First-principles data

InSbTe4 (space group C2/m) was studied in PET-OMAD-S (machine-learned potential), where its lowest q = 0 optical phonon frequency ν$_{opt}$ (minus sign if imaginary) equals 47.10 cm⁻¹.

CdPdRhSc (space group F-43m) (in the ScRhNiCd lattice) was studied in DFT-LDA, where its lowest q = 0 optical phonon frequency ν$_{opt}$ (minus sign if imaginary) equals 166.6 cm⁻¹.

Within HSE06 hybrid DFT, GaNiAu$_2$ (space group P4/mmm) is found to have a lowest q = 0 optical phonon frequency ν$_{opt}$ (minus sign if imaginary) of 61.55 cm⁻¹.

Si$_4$C$_3$Ge (space group Pmm2) (3 GPa) was studied in r2SCAN meta-GGA, where its lowest q = 0 optical phonon frequency ν$_{opt}$ (minus sign if imaginary) equals 150.0 cm⁻¹.

Within GGA-PBEsol, NiPdAg$_3$ (space group P2/m) (4 GPa) is found to have a lowest q = 0 optical phonon frequency ν$_{opt}$ (minus sign if imaginary) of 49.14 cm⁻¹.

Within r2SCAN meta-GGA, AlMn$_3$Cr$_2$ (space group P4/mmm) (5 GPa) is found to have a lowest q = 0 optical phonon frequency ν$_{opt}$ (minus sign if imaginary) of 133.6 cm⁻¹.

Within r2SCAN meta-GGA, SrZnCdF6 (space group P312) (+1% biaxial strain in the (0001) plane) is found to have a lowest q = 0 optical phonon frequency ν$_{opt}$ (minus sign if imaginary) of 55.02 cm⁻¹, an average electronic part of the relative permittivity of 2.206, a n$_∞$ (orientational average) of 1.485 and an extraordinary minus ordinary refractive index of -0.043.

Cd$_4$SSe$_3$ (space group Pmn2$_1$) (4.5 GPa) was studied in Stillinger-Weber (force field), where its lowest q = 0 optical phonon frequency ν$_{opt}$ (minus sign if imaginary) equals 78.78 cm⁻¹.

Within GGA-PBEsol, BaMg5P4 (space group P-3m1) (+1.5% uniaxial strain along [1-100]) is found to have a lowest q = 0 optical phonon frequency ν$_{opt}$ (minus sign if imaginary) of 73.32 cm⁻¹, an average electronic part of the relative permittivity of 9.193 and a n$_∞$ (orientational average) of 3.032.

MoGeO$_2$ (space group R-3m) was studied in HSE12s, where its lowest q = 0 optical phonon frequency ν$_{opt}$ (minus sign if imaginary) equals 86.38 cm⁻¹.

ZrGeO4 (space group Cmmm) was studied in GGA-PBEsol, where its lowest q = 0 optical phonon frequency ν$_{opt}$ (minus sign if imaginary) equals 123.7 cm⁻¹, its average electronic part of the relative permittivity equals 4.962 and its n$_∞$ (orientational average) equals 2.228.

CdZnMgS$_3$ (space group P1) was studied in r2SCAN meta-GGA, where its lowest q = 0 optical phonon frequency ν$_{opt}$ (minus sign if imaginary) equals 54.78 cm⁻¹, its average electronic part of the relative permittivity equals 4.815 and its n$_∞$ (orientational average) equals 2.194.

Within HSE06 hybrid DFT, LuBiO4 (space group C2/c) is found to have a lowest q = 0 optical phonon frequency ν$_{opt}$ (minus sign if imaginary) of 75.98 cm⁻¹.

BaSrPBr (space group R3m) was studied in PET-OMat-S+D3(BJ) (machine-learned potential), where its lowest q = 0 optical phonon frequency ν$_{opt}$ (minus sign if imaginary) equals 68.17 cm⁻¹.

Within HISS, RuV$_2$Ti (space group F-43m) (3 GPa) is found to have a lowest q = 0 optical phonon frequency ν$_{opt}$ (minus sign if imaginary) of 148.4 cm⁻¹.

Within r2SCAN meta-GGA, Bi4Li6LuY (space group No. 12) is found to have a lowest q = 0 optical phonon frequency ν$_{opt}$ (minus sign if imaginary) of 45.22 cm⁻¹.

corundum-type In$_2$S$_3$ (biaxially strained by +1% in the (10-10) plane) was studied in WC, where its lowest q = 0 optical phonon frequency ν$_{opt}$ (minus sign if imaginary) equals 57.18 cm⁻¹.

PtRu (space group P4/mmm) ([100], [001] shear strain component = +6.75%) was studied in GGA-PBEsol, where its lowest q = 0 optical phonon frequency ν$_{opt}$ (minus sign if imaginary) equals 130.3 cm⁻¹.

SnMgO$_3$ (space group P2$_1$/m) (biaxially strained by +1.5% in the (001) plane) was studied in HSE06+D3(BJ), where its lowest q = 0 optical phonon frequency ν$_{opt}$ (minus sign if imaginary) equals 91.05 cm⁻¹.

CsNaGe2H6 (space group Pm) was studied in GGA-PBEsol (remark: doubtful: two programs disagree under PBEsol), where its lowest q = 0 optical phonon frequency ν$_{opt}$ (minus sign if imaginary) equals 41.66 cm⁻¹.

Tl$_2$Ca$_2$SrAs$_4$ (space group C2/m) (in the SrCa$_2$In$_2$As$_4$ lattice) was studied in GGA-PBEsol, where its lowest q = 0 optical phonon frequency ν$_{opt}$ (minus sign if imaginary) equals 41.46 cm⁻¹.

Co2Al3 (space group P-3m1) was studied in HISS, where its lowest q = 0 optical phonon frequency ν$_{opt}$ (minus sign if imaginary) equals 223.7 cm⁻¹.

Within HSE12s, Ta2NbAsN2 (space group Amm2) is found to have a lowest q = 0 optical phonon frequency ν$_{opt}$ (minus sign if imaginary) of 162.4 cm⁻¹.

Within HSE06+D3(BJ), MoSnS$_3$Te (space group P3m1) is found to have a lowest q = 0 optical phonon frequency ν$_{opt}$ (minus sign if imaginary) of 27.38 cm⁻¹.

Within HSE06 hybrid DFT, InSnSb (space group P3m1) is found to have a lowest q = 0 optical phonon frequency ν$_{opt}$ (minus sign if imaginary) of 73.09 cm⁻¹.

AlNiRuMn (space group F-43m) was studied in HSE06 hybrid DFT, where its lowest q = 0 optical phonon frequency ν$_{opt}$ (minus sign if imaginary) equals 207.8 cm⁻¹.

Within MACE-MPA-0 (machine-learned potential), AlNiMnW (space group F-43m) is found to have a lowest q = 0 optical phonon frequency ν$_{opt}$ (minus sign if imaginary) of 105.8 cm⁻¹.

CuKS (space group P-6m2) was studied in SG4, where its lowest q = 0 optical phonon frequency ν$_{opt}$ (minus sign if imaginary) equals 115.2 cm⁻¹.

Within PET-OMAD-S (machine-learned potential), W$_2$TiTaSi$_4$C$_8$ (space group Cm) is found to have a lowest q = 0 optical phonon frequency ν$_{opt}$ (minus sign if imaginary) of 81.96 cm⁻¹.

Ti$_3$Te$_5$Se (space group R3) was studied in r²SCAN+D3(BJ), where its lowest q = 0 optical phonon frequency ν$_{opt}$ (minus sign if imaginary) equals 89.99 cm⁻¹.

Sr2AlAu (space group Amm2) was studied in GGA-PBEsol, where its lowest q = 0 optical phonon frequency ν$_{opt}$ (minus sign if imaginary) equals 58.11 cm⁻¹, its dimensionless electron–phonon coupling λ$_{el}$-ph equals 0.440 and its electron mean free path λ (300 K) equals 5.178 nm.

Within r2SCAN meta-GGA, PbFeF$_6$ (space group R-3) (in the FeSnF$_6$ lattice) is found to have a lowest q = 0 optical phonon frequency ν$_{opt}$ (minus sign if imaginary) of 93.25 cm⁻¹.